Computed values

1. cubic Ti₆Fe₇Al₁₆ [Fm-3m]: r2SCAN meta-GGA logarithmic volume derivative of the magnetic moment 1.87, bulk modulus 121 GPa
2. tetragonal FeNi₄Cu₃ [I4/mmm]: r2SCAN meta-GGA logarithmic volume derivative of the magnetic moment 0.63, bulk modulus 192 GPa